Task: estimate the r²SCAN and r²SCAN+rVV10 result for chalcopyrite lithium selenoindate in I-42d, #122.
Answer: highest polar longitudinal optical phonon frequency 369 1/cm

Task: estimate the DFT-r2SCAN result for Ga3PSe3 in Pmn21, #31.
Answer: highest polar longitudinal optical phonon frequency 390 1/cm

Q: What does DFT-r2SCAN give for Nb2ZrZnO8 in P2, #3?
A: The highest polar longitudinal optical phonon frequency is 840 1/cm.

Task: estimate the r²SCAN and r²SCAN+rVV10 result for alpha-NaFeO2-type potassium bismuth disulfide.
Answer: highest polar longitudinal optical phonon frequency 277 1/cm

Task: estimate the r²SCAN+U and HSE06 result for AlFeF6 in R-3, #148.
Answer: highest polar longitudinal optical phonon frequency 750 1/cm

Task: estimate the DFT-r2SCAN result for calcium hexafluoroplatinate(IV) (CaPtF6) in R-3, #148.
Answer: highest polar longitudinal optical phonon frequency 648 1/cm

Q: What does DFT-r2SCAN give for calcium aluminum silicon nitride (CaAlSiN3) in P21, #4?
A: The highest polar longitudinal optical phonon frequency is 1025 1/cm.

Q: What does r²SCAN and r²SCAN+rVV10 give for InMgCuTe3 in Cm, #8?
A: The highest polar longitudinal optical phonon frequency is 279 1/cm.

Task: estimate the r²SCAN and r²SCAN+rVV10 result for aluminium arsenite (AlAsO3) in R-3, #148.
Answer: highest polar longitudinal optical phonon frequency 854 1/cm

Task: estimate the DFT-r2SCAN result for Sr4Zr4O11 in Pm.
Answer: highest polar longitudinal optical phonon frequency 779 1/cm

Task: estimate the DFT-r2SCAN result for AlMgON in Pca21, #29.
Answer: highest polar longitudinal optical phonon frequency 879 1/cm

Q: What does r²SCAN and r²SCAN+rVV10 give for zirconium(IV) molybdate (ZrMo2O8) in C2/m, #12?
A: The highest polar longitudinal optical phonon frequency is 991 1/cm.

Q: What does DFT-r2SCAN give for Mg3CaSi4O12 in C2, #5?
A: The highest polar longitudinal optical phonon frequency is 1125 1/cm.

Q: What does r²SCAN and r²SCAN+rVV10 give for Bi2Sr2O2Te3 in C2/m, #12?
A: The highest polar longitudinal optical phonon frequency is 533 1/cm.

Q: What does DFT-r2SCAN give for LiH3As2O7 in C2/m, #12?
A: The highest polar longitudinal optical phonon frequency is 3580 1/cm.

Task: estimate the DFT-r2SCAN result for SrZnSe2O6 in P21/c, #14.
Answer: highest polar longitudinal optical phonon frequency 877 1/cm

Q: What does r²SCAN and r²SCAN+rVV10 give for SnK2Se3 in P-1, #2?
A: The highest polar longitudinal optical phonon frequency is 286 1/cm.

Q: What does DFT-r2SCAN give for SnCaF6 in Fm-3m, #225 (remark: has imaginary modes)?
A: The highest polar longitudinal optical phonon frequency is 643 1/cm.

Q: What does DFT-r2SCAN give for Ti2NiRuSb2 in I-42d?
A: The highest polar longitudinal optical phonon frequency is 294 1/cm.

Q: What does DFT-r2SCAN give for bismuth vanadium tetraoxide (BiVO4) in C2, #5?
A: The highest polar longitudinal optical phonon frequency is 922 1/cm.

Task: estimate the r²SCAN and r²SCAN+rVV10 result for silver gallium ditelluride (AgGaTe2) in P21/c, #14.
Answer: highest polar longitudinal optical phonon frequency 235 1/cm

Task: estimate the r²SCAN and HSE06 result for PtSr2N2 in I4/mmm, #139.
Answer: highest polar longitudinal optical phonon frequency 734 1/cm

Q: What does r²SCAN+U and HSE06 give for Co3Ca2O8 in P-1, #2?
A: The highest polar longitudinal optical phonon frequency is 745 1/cm.

Task: estimate the r²SCAN and r²SCAN+rVV10 result for bismuth diselenide (BiSe2) in C2/m, #12.
Answer: highest polar longitudinal optical phonon frequency 197 1/cm